{"formula": "C2Ga2MnMo3", "sg": "P3m1", "xc": "PBEsol+DMFT", "largest persistent d-electron local moment in the paramagnet [μB]": 1.819, "max. instantaneous d moment [μB]": 2.555}